Computed values

crystal & space group & system & theory & cell volume per atom [Å3/atom] \\
\hline
Pd2CoNi4 & Imm2 & - & EAM (force field) & 12.2 \\
Na₂Sr₃NpO₆ & C2/m & - & r2SCAN meta-GGA & 15.6 \\
LiBC2O4F2·2H2O & P21/c & - & r2SCAN+rVV10 & 9.4 \\
Th₂SiGeSe₂ & Immm & - & r2SCAN meta-GGA & 24.0 \\
C₂N₄O₄Te₃ & C2/c & external pressure of 3 GPa & r2SCAN+D3(BJ) & 15.2 \\
Mg₃Hg₃Se₅Te & P3m1 & - & PET-OMAD-S (machine-learned potential) & 28.4 \\
CsKPo & Pnma & - & r2SCAN+rVV10 & 47.5 \\
Dy(IO3)3 & P21/c & - & r2SCAN meta-GGA & 15.2 \\